GLLB-SC gives Zr2N2O (I4/mmm) (remark: doubtful) a me* of 0.42 m0.